Computed values

DFT-r2SCAN run on Ni2Pt6Al intermetallic (C2/m) finished: formation enthalpy = -0.37 eV per atom
DFT-r2SCAN run on HoGa (Cmcm) finished: formation enthalpy = -0.75 eV per atom
LAK run on Sr3ZnTaNbO9 (P3m1) (remark: doubtful: it includes the strain energy of another functional's geometry) finished: formation enthalpy = -3.13 eV per atom
DFT-r2SCAN run on LaCrPuO6 (lanthanum chromium plutonium oxide) (P-31c) finished: formation enthalpy = -2.93 eV per atom
DFT (LDA) run on CuScOSe (P4/nmm) (remark: doubtful: it includes the strain energy of another functional's geometry) finished: formation enthalpy = -2.00 eV per atom
DFT-HSE06 run on Cu2PbS2Se (Imm2) finished: formation enthalpy = -0.28 eV per atom
DFT-HSE06 run on Ta3W5 intermetallic (P4/mmm) finished: formation enthalpy = -0.12 eV per atom
DFT-r2SCAN run on Pd5Zn3 intermetallic (Pbam) finished: formation enthalpy = -0.51 eV per atom
DFT-r2SCAN run on YHf3Ru4 intermetallic (R-3m) finished: formation enthalpy = -0.72 eV per atom
DFT-HSE06 run on alpha-dirubidium telluride (Pnma) finished: formation enthalpy = -1.10 eV per atom
DFT-r2SCAN run on Sc2Ga2Al intermetallic (P4/mbm) finished: formation enthalpy = -0.66 eV per atom
PET-OMat-S (machine-learned potential) run on In3TiSn2N2 (indium titanium tin nitride) (P3m1) finished: formation enthalpy = -0.12 eV per atom
HSE06+D3 run on Ta5Ge3 (I4/mcm) finished: formation enthalpy = -0.59 eV per atom
DFT-r2SCAN run on La2ZnFeO6 (C2/m) finished: formation enthalpy = -2.68 eV per atom
DFT-r2SCAN run on Ni3RhTe2 (nickel rhodium telluride) (P4mm) finished: formation enthalpy = -0.02 eV per atom
r2SCAN+rVV10 run on C7H8Cu2N16 (P-1) finished: formation enthalpy = 0.27 eV per atom